Calculated properties

Within HSE06+SOC, electrons in LaTe2 (Pma2) is found to have a Seebeck coefficient α for a doping density of 1e+18/cm³ at 900 K of 93 μV K⁻¹, a Seebeck coefficient α for a doping density of 1e+19/cm³ at 900 K of 90 μV K⁻¹, a Seebeck coefficient α for a doping density of 1e+20/cm³ at 900 K of 46 μV K⁻¹ and a Seebeck coefficient α for a doping density of 1e+21/cm³ at 900 K of -81 μV K⁻¹.

tetragonal NNbZr (P4/nmm, #129) was studied in GGA-PBEsol, where its average volume per atom equals 14 Å³ per atom.

Within HSE06 hybrid DFT, rhombohedral F6HgIr (R-3, #148) is found to have a calculated direct band gap of 2.00 eV.

C on the N site (CN) in tetragonal CaNRh (P4/mmm, #123) (1/8 substitution) was studied in r2SCAN meta-GGA, where its unit-cell edge length a equals 3.588 angstrom, its cell parameter along the c axis equals 3.762 angstrom, its average nearest-neighbor distance at the 2-coordinate dopant site equals 1.819 angstrom and its relative variation of the volume per atom equals 0.411 %.

Within r2SCAN meta-GGA, rock-salt protactinium nitride is found to have a compression modulus of 234 GPa.

Within r2SCAN+rVV10, tetragonal AgCuIn2Se4 (I-42m, #121) is found to have a vibrational contribution to the free energy at 50 K of 23 meV atom⁻¹, a vibrational contribution to the free energy at 100 K of 16 meV atom⁻¹, a vibrational contribution to the free energy at 200 K of -11 meV atom⁻¹, a vibrational contribution to the free energy at 298 K of -49 meV atom⁻¹, a vibrational contribution to the free energy at 600 K of -209 meV atom⁻¹ and a vibrational contribution to the free energy at 1000 K of -481 meV atom⁻¹.

Within r2SCAN+rVV10, tetragonal AlInP2 (112) [zincblende (110)] with a cubic CuBr (110) overlayer, coincidence cell 2 (remark: not checked against measurements) is found to have a valence band discontinuity ΔEv (positive if higher in CuBr) of 0.61 eV and a conduction band discontinuity ΔEc (positive if higher in CuBr) of -0.33 eV.

Within r2SCAN+rVV10, La4PtPS2 (P2/m) is found to have a stiffness coefficient c46 of 10.6 GPa.

Within r2SCAN+rVV10, rhombohedral C12H28Br12Cu6N4Pb (R-3, #148) is found to have a shear modulus μ of 8.1 GPa, a tensile modulus of 21.7 GPa, a lateral contraction ratio ν of 0.34, a density ρ of 3.63 g/cm3, a hydrostatic bulk modulus of 23.0 GPa and a universal anisotropy of 0.81.

A K-on-Zr antisite defect (KZr) in rhombohedral B2K2O6Zr (R-3m, #166) was studied in r2SCAN with HSE06 band edges (remark: further charges may be stable), where its unpaired-electron count n_unp at a net charge of -2 equals 1 and its unpaired-electron count n_unp at a net charge of -3 equals 0.00.

Within a fit to the RPA's screening (on r2SCAN's bands), rhombohedral Be3Te4Zn (R3m, #160) is found to have a range-separation parameter μ of 1.20 Å⁻¹.

orthorhombic Si4Ta4Ti3Zr (Amm2, #38) was studied in r2SCAN+SOC, where its electronic density of states near the Fermi level (within about 0.4 eV) equals 0.541 states/eV per atom.

Within r2SCAN meta-GGA, tetragonal HO2SrV (P4/mmm, #123) is found to have an average on-site force constant of Sr of 105 N/m, an average on-site force constant of V of 292 N/m, an average on-site force constant of O of 177 N/m and an average on-site force constant of H of 77 N/m.

Within r2SCAN meta-GGA, triclinic GaSe2 (P1, #1) (remark: signs depend on the cell's orientation) is found to have a SHG coefficient d31 of 54.2 pm/V, a SHG coefficient d13 of -35.6 pm/V, a SHG coefficient d16 of -32.7 pm/V and a SHG coefficient d33 of 20.9 pm/V.

Within r2SCAN meta-GGA, tetragonal BiSc2 (P4/nmm, #129) is found to have a logarithmic volume derivative of the magnetic moment of 1.20 and a hydrostatic bulk modulus of 67.4 GPa.

orthorhombic AlCuMo3Nb3 (Pmm2, #25) was studied in HSE06 hybrid DFT (remark: doubtful: it includes the strain energy of another functional's geometry), where its enthalpy of formation equals 0.0 eV atom⁻¹.